Calculated properties

We ran GGA-PBEsol on 2H-silver aluminate and found that its ΔE relative to R-3m is 0.02 meV atom⁻¹.